## ScCo₂ZnGe₂ in No. 164
DFT-r2SCAN results
E_form: -0.34 eV/atom

## Fm-3m GdSb(100) on P63/mmc C(0001)
r²SCAN+rVV10 results
ideal work of separation (W_sep): 0.33 J/m2
minimum atom–atom distance between film and substrate: 3.69 Å
V_CPD: -0.23 eV

## joegoldsteinite (manganese thiochromite)
OFR2 results
lattice parameter along the a axis: 9.975 Å
experimental value: a = 10.07 Å (spinel)

## Ag₄Cu₂Ga in No. 139
DFT-r2SCAN results
E_form: 0.12 eV/atom